DFT results

Calculations on AlBiO₃ in #99 with r²SCAN yield a volume of the conventional unit cell (Z = 1) of 59.00 Å³ and a volume per atom of 11.80 Å³.
With r²SCAN, we obtain for Os₂RbO₆ in #227 a volume of the conventional unit cell (Z = 8) of 1034 Å³ and a volume per atom of 14.36 Å³.
Calculations on Sr4Ir4CdInSi2 in I4mm with r²SCAN yield a volume of the conventional unit cell (Z = 2) of 586.4 Å³.
Calculations on Ca3Fe4Ga4 in I-43m with r²SCAN yield a volume of the conventional unit cell of 430.8 Å³ and a number of atoms in the cell of 22.
With r²SCAN, we obtain for La₃GeN in #127 a volume of the conventional unit cell of 253.6 Å³, a number of atoms in the cell of 10 and a volume per atom of 25.36 Å³.
With PBE+D2, we obtain for LiAsSe2 in P4/mmm a volume of the conventional unit cell (4 atoms) of 77.55 Å³.
Calculations on PtFeSr₂O₆ in #14 with r²SCAN+U yield a volume of the conventional unit cell (Z = 2) of 244.4 Å³ and a volume per atom of 12.22 Å³.
With r²SCAN+rVV10, we obtain for Ir₂La₄Te in #166 a volume of the conventional unit cell (hexagonal axes, Z = 3) of 657.7 Å³.